Simulation summary

Crystal	Space group	Functional	Remark	Highest phonon wavenumber at q = 0 (without LO–TO splitting) [cm^-1]
CH3LaO7S	P4_3	r2SCAN+rVV10	without LO-TO splitting	3658